Calculated properties

Crystal & Space group & Functional & Remark & Result \\
\hline
SnReO5 & Amm2 & LDA & doubtful & unit cell volume 191.8 Å³; number of formula units Z 2; volume per atom 13.70 Å³ \\
barium chromium neptunium oxide Ba$_3$Cr$_2$NpO$_9$ & #164 & r²SCAN+U & - & volume of the unit cell (Z = 1) 203.8 Å³ \\
SnSiGe$_2$ & #156 & PBEsol & - & volume of the unit cell 98.91 Å³; number of formula units Z 1; volume per atom 24.73 Å³ \\
B2 RuTi & - & PET-MAD-S 1.6 (machine-learned potential) & - & conventional cell volume (Z = 1) 29.03 Å³ \\
sodium silver chloride NaAgCl$_2$ & #164 & PBEsol & - & unit cell volume (Z = 3) 251.9 Å³ \\
orthorhombic AuTe2Cl & Cmcm & r²SCAN+rVV10 & - & conventional cell volume 432.8 Å³; number of atoms in the cell 16 \\
La3Zn2Ga & P4/mmm & PET-OMat-S (machine-learned potential) & - & unit cell volume (Z = 1) 160.4 Å³ \\
ordered Ge$_{0.5}$Si$_{0.5}$O$_2$ & #216 & PET-MAD-S 1.6 (machine-learned potential) & - & unit cell volume (24 atoms) 448.5 Å³ \\
Pb2Sn2STe3 & P4mm & r2SCAN & - & volume of the unit cell 259.7 Å³; number of formula units Z 1; volume per atom 32.47 Å³ \\
AgAuCl$_2$F$_2$ & #14 & optB86b-vdW & - & volume of the unit cell (Z = 2) 239.4 Å³ \\
V-Ru-Ga compound VRu$_2$Ga & #131 & MS0 & - & cell volume (Z = 4) 213.2 Å³ \\
MgCu2-type ScNi$_2$ & - & RPBE & - & unit cell volume 341.9 Å³; number of formula units Z 8 \\
BaZnAsF & P4/nmm & LAK & - & unit cell volume 177.6 Å³; number of formula units Z 2; volume per atom 22.20 Å³ \\
NaFeO2 & Fd-3m & r²SCAN+U & - & unit-cell volume 599.0 Å³; number of atoms in the cell 32 \\
manganese rhenium cadmium germanide MnRe$_5$Cd$_2$Ge$_4$ & #65 & PBEsol & not the ground state & volume of the conventional unit cell 418.5 Å³; number of formula units Z 2 \\
LaBiSc2O6 & P-3m1 & MACE-MPA-0 (machine-learned potential) & - & cell volume V 150.6 Å³; number of atoms in the cell 10 \\